Calculated properties

When hcp Sc is calculated with Meep, on r²SCAN, the extinction ratio of the wire-grid polariser at a wavelength of 248 nm is 9.4 dB and the pass-axis transmittance of the wire grid at 248 nm is 35 %.
We ran Meep, on r²SCAN with the gap of G₀W₀@r²SCAN on V₂TiO₇ in Pa3̄ (gap: G0W0, wavelength: 248, period: 100, width: 30, height: 150) and found that its extinction ratio of the wire-grid polariser at a wavelength of 248 nm is 33.1 dB and its pass-axis transmittance of the wire grid at 248 nm is 45 %.
When Mn₂PrSr₃O₈ in Amm2 is calculated with Meep, on r²SCAN, the extinction ratio of the wire-grid polariser at a wavelength of 248 nm is 15.8 dB and the pass-axis transmittance of the wire grid at 248 nm is 56 %.
We ran Meep, on r²SCAN+U with the gap of HSE06 on NiRbAsO₄ in R3̄ and found that its extinction ratio of the wire-grid polariser at a wavelength of 248 nm is 0.2 dB and its pass-axis transmittance of the wire grid at 248 nm is 99 %.
We ran Meep, on r²SCAN with the gap of HSE06 on GeV₂O₇ in Pa3̄ and found that its extinction ratio of the wire-grid polariser at a wavelength of 248 nm is 20.7 dB and its pass-axis transmittance of the wire grid at 248 nm is 52 %.
When rock-salt TiO (gap: HSE06, wavelength: 248, period: 100, width: 30, height: 150) is calculated with Meep, on PBEsol, the extinction ratio of the wire-grid polariser at a wavelength of 248 nm is -0.2 dB and the pass-axis transmittance of the wire grid at 248 nm is 67 %.
We ran Meep, on r²SCAN with the gap of HSE06 on Ag₂SrSiSe₄ in I222 and found that its extinction ratio of the wire-grid polariser at a wavelength of 248 nm is 52.3 dB and its pass-axis transmittance of the wire grid at 248 nm is 42 %.
We ran Meep, on r²SCAN with the gap of HSE06 on Tl₄Na₁₆GeTe₁₂ in I23 and found that its extinction ratio of the wire-grid polariser at a wavelength of 248 nm is 40.5 dB and its pass-axis transmittance of the wire grid at 248 nm is 43 %.
We ran Meep, on r²SCAN on Pd₃Ta₅Se in P4/nmm and found that its extinction ratio of the wire-grid polariser at a wavelength of 248 nm is 33.7 dB and its pass-axis transmittance of the wire grid at 248 nm is 46 %.